We ran DFT (PBEsol) on hexagonal CaInSn (P6_3/mmc) (at 1 GPa) and found that its volume is 25.6 Å³ per atom.
When La4O4Se2S (Amm2) is calculated with DFT (r2SCAN), the elastic constant (C44) is 45.1 GPa, the elastic constant (C55) is 15.0 GPa and the elastic constant (C66) is 46.9 GPa.
We ran DFT (r2SCAN) on tetragonal Y2PtIn (P4/mmm) and found that its states at the Fermi level per eV per atom of its element (Y 4d) is 0.57, its states at the Fermi level per eV per atom of its element (Pt 5d) is 0.24, its states at the Fermi level per eV per atom of its element (In 5s) is 0.042 and its states at the Fermi level per eV per atom of its element (In 5p) is 0.41.
We ran DFT (r2SCAN) on orthorhombic RhPd2Sn2 (Cmc2_1) and found that its interband ε2 (3 eV) is 12 and its interband ε2 (5 eV) is 8.4.
When tetragonal Zr2Rh2Au (P4/mbm) is calculated with DFT (r2SCAN), the plasma frequency is 3.61 eV, the rms Fermi velocity is 3.65 ×10⁵ m/s, the resistivity times mean free path is 14.8 ×10⁻¹⁶ Ω m², the lowest plasma frequency is 3.46 eV, the highest plasma frequency is 3.69 eV and the resistivity times mean free path along best axis is 14.6 ×10⁻¹⁶ Ω m².
We ran r²SCAN+rVV10 with HSE06 band edges on orthorhombic CdZn3Se4 (Amm2) and found that its p type limit above valence band is -0.39 eV and its n type limit below conduction band is -0.23 eV.
We ran r²SCAN+rVV10 on monoclinic K3TbCl6 (P2_1/c) (remark: 4f levels left out) and found that its calculated least direct gap is 6.03 eV.
We ran r²SCAN+rVV10 on C16H11F3O (P-1) and found that its energy above hull is 227 meV/atom, its cohesive energy is 5.26 eV/atom and its density is 1.54 g/cm³.
We ran r²SCAN+rVV10 with HSE06 band edges on Ar(100) (Fm-3m) on a Sr3Ti2O7(001) (I4/mmm) substrate and found that its valence offset (film less substrate) is -6.31 eV and its conduction offset (film less substrate) is 0.65 eV.
When sulvanite (Cu3VS4) is calculated with Boltzmann equation in r²SCAN, the share of the lattice thermal conductivity that is tunnelling between modes at 300 K by the Boltzmann equation in r2SCAN is 1.21 %, the ratio of the best direction's lattice thermal conductivity to the worst's at 300 K by the Boltzmann equation in r2SCAN is 1.00, the lattice thermal conductivity in r2SCAN at 300 K in the worst direction is 8.70 W/(m K), the mean width of the phonons, as a share of their frequency, at 300 K by the Boltzmann equation in r2SCAN is 1.71 % and the mean lattice thermal conductivity at 300 K by the Boltzmann equation in r2SCAN is 8.70 W/(m K).
When NiAl(110) on SnO2(100) (rutile structure) is calculated with r²SCAN+rVV10 with HSE06 band edges (remark: the interface didn't stay intact), the electron barrier is -0.77 eV.
We ran DFT (r2SCAN) on rhombohedral Ca3PdZn8 (R-3m) and found that its states at the Fermi level is 0.43 per eV per atom.
We ran DFT (r2SCAN) on tetragonal Nb2Au (P4/nmm) and found that its shear modulus is 38.7 GPa, its Young's modulus is 109 GPa, its Poisson ratio is 0.40, its density is 11.9 g/cm³, its hydrostatic bulk modulus is 187 GPa and its universal anisotropy index is 1.3.
When Ag2InAsS4 (P1) is calculated with DFT (r2SCAN), the energy above hull is 67 meV/atom, the cohesive energy is 3.16 eV/atom and the density is 5.27 g/cm³.
We ran DFT (r2SCAN) on Na3AlF6 (P21/c) and found that its electron Frohlich coupling is 4.95, its electron polaron binding is 257 meV, its electron polaron mass is 2.2 m_e, its hole Frohlich coupling is 31.1 and its mean longitudinal polar phonon is 48 meV.
When tetragonal LaFe9Si4 (I4/mcm) is calculated with r²SCAN + spin-orbit coupling, the spin magnetisation is 1.34 T.
We ran a learned potential on silicon titanium oxynitride glass (Si0.95Ti0.05O1.556N0.296) and found that its density is 2.432 g/cm³, its number density is 71.877 atoms/nm³ and its mean coordination of the cations is 4.017.
We ran HSE06 + spin-orbit coupling on tetragonal MgCd3Te4 (I-42m) and found that its undoped Seebeck coefficient (a, 900 K) is -620 μV/K and its undoped Seebeck coefficient (c, 900 K) is -611 μV/K.
When LiNbO3 (Pbcm) is calculated with r²SCAN shifted to the HSE06 gap, the onset of direct absorption at 1 per μm is 4.48 eV, the calculated onset above band gap is 0.16 eV, the onset of direct absorption at 10 per μm is 4.68 eV, the direct absorption at 589 nm is 0.00 per μm and the efficiency of an ideal solar cell 0.5 μm thick by direct absorption is 0.0 %.
We ran DFT (r2SCAN) on monoclinic Au4In (C2/m) and found that its elastic constant (C11) is 150 GPa, its elastic constant (C12) is 126 GPa, its elastic constant (C13) is 122 GPa, its elastic constant (C22) is 149 GPa, its elastic constant (C23) is 126 GPa and its elastic constant (C33) is 146 GPa.
When Sr2ScZn3Sn4 (P-4m2) is calculated with DFT (r2SCAN), the electrons per atom (filled shells, Sn 5p) is 3.7 and the band centre from the Fermi level (filled shells, Sn 5p) is -2.71 eV.
We ran DFT (r2SCAN) on orthorhombic Hf2Cu2Ga3 (Cmcm) and found that its states at the Fermi level per eV per atom of its element (Hf 5d) is 0.40, its states at the Fermi level per eV per atom of its element (Cu 3d) is 0.084, its states at the Fermi level per eV per atom of its element (Ga 4s) is 0.015 and its states at the Fermi level per eV per atom of its element (Ga 4p) is 0.15.
We ran r²SCAN+rVV10 with HSE06 band edges on P21/m HfSe3(10-1) on P-4m2 AlInAs2(100) [zincblende (110)] and found that its valence offset (film less substrate) is 1.24 eV and its conduction offset (film less substrate) is 0.67 eV.
We ran DFT (r2SCAN) on Na3SiO3(OH)·H2O (P21/c) and found that its highest polar longitudinal frequency is 3219 cm-1.
When orthorhombic HfTi2 (Cmcm) is calculated with DFT (r2SCAN), the width of hyperbolic range is 0.00 eV and the mean interband ε2 from 800 to 2500 nm is 41.
We ran DFT (r2SCAN) on monoclinic Dy4B6O15 (C2/c) and found that its nearest neighbours (B–O) is 1.42 Å and its nearest neighbours (Dy–O) is 2.22 Å.
We ran PET-OMat-S (machine-learned potential) on hexagonal SrAuSi (P6_3/mmc) and found that its volume is 24.9 Å³ per atom.
When HfO2 (C2/m) is calculated with DFT (r2SCAN), the elastic constant (C44) is 39.2 GPa, the elastic constant (C55) is 34.1 GPa, the elastic constant (C66) is 36.2 GPa, the elastic constant (C15) is -0.9 GPa, the elastic constant (C25) is -8.7 GPa and the elastic constant (C35) is -4.7 GPa.
When Li4TiMoO6 (C2) is calculated with r²SCAN+U, the net moment is 0.00 μB per atom.
When the cubic DyPtSb(311) surface (F-43m) (Pt-terminated, with Sb beneath, from the bulk band edges) is calculated with DFT (r2SCAN) (remark: 4f levels left out), the surface ionization energy is 4.49 eV.
When the rhombohedral InGa3N2As2(11-20) surface (R3m) (3.6 Å film) is calculated with DFT (LDA), the surface ionization energy is 5.49 eV.
When Ag2Co3(P2O7)2 (P-1) is calculated with r²SCAN+U shifted to the HSE06 gap, the refractive index at long wavelengths is 1.77, the electronic permittivity is 3.14, the refractive index at 589 nm is 1.79, the birefringence at long wavelengths is 0.032, the birefringence at 589 nm is 0.034 and the Abbe number is 50.